Simulation summary

compound	symmetry	functional	worst-axis resistivity scaling figure of merit ρ_0 × λ [×10⁻¹⁶ Ω m²]
monoclinic Ca3AgGa3	C2/m	r2SCAN	31.8
tetragonal Sc2RhPt	P4/mmm	r2SCAN	12.2